DFT results

Task: estimate the r2SCAN result for Sc3Ru2Ag3 (space group P4/mmm).
Answer: magnetic moment 0.00 μB/formula unit

Q: What does r2SCAN give for Sr2Mn2O5 (space group Pbam) (remark: not the ground state)?
A: The magnetic moment is 8.00 μB/formula unit.

Q: What does r2SCAN give for SnNa₂F₆ (space group No. 136)?
A: The magnetic moment is 0.00 μB/formula unit.

Q: What does PBE give for SbSBr (space group No. 62)?
A: The magnetic moment is 0.00 μB/formula unit.

Q: What does r2SCAN+rVV10 give for Cs2GeBr6 (space group Fm-3m)?
A: The magnetic moment is 0.00 μB/formula unit.

Q: What does PBE give for NiFe₆Y₃B₂ (space group No. 194) (remark: another spin order may be lower)?
A: The magnetic moment is 9.86 μB/formula unit.

Q: What does r2SCAN give for Ga₃K₂ (space group No. 139)?
A: The magnetic moment is 0.00 μB/formula unit.

Task: estimate the r2SCAN result for In₂Na₂Te₃ (space group No. 12).
Answer: magnetic moment 0.00 μB/formula unit

Q: What does LDA give for HoCo3B2 (space group P6/mmm) (remark: other calculations of this phase find no net moment)?
A: The magnetic moment is 4.08 μB/formula unit.

Q: What does vdW-DF3-opt2 give for IrNb₃ (space group No. 223)?
A: The magnetic moment is 0.00 μB/formula unit.

Task: estimate the r2SCAN result for NiLuSi₂ (space group No. 63).
Answer: magnetic moment 0.00 μB/formula unit

Q: What does r2SCAN give for Pt₂Ta₂C (space group No. 164)?
A: The magnetic moment is 0.00 μB/formula unit.

Q: What does r2SCAN give for WOs (space group Pmma)?
A: The magnetic moment is 0.00 μB/formula unit.

Task: estimate the PBEsol+SOC result for CuSmSb₂ (space group No. 129) (remark: other calculations of this phase find no net moment).
Answer: magnetic moment 5.50 μB/formula unit

Task: estimate the optB88-vdW result for NbCo3 (space group P63mc).
Answer: magnetic moment 1.91 μB/formula unit

Q: What does revTPSS give for FeNi (space group No. 129)?
A: The magnetic moment is 3.08 μB/formula unit.